C11H10CrO3 [P21/m]
functional: r2SCAN+rVV10
shear modulus: 4.7 GPa
Young's modulus: 12.4 GPa
negative ratio of transverse to axial strain: 0.31
ρ: 1.63 g/cm^3
bulk modulus: 10.7 GPa
universal anisotropy: 5.2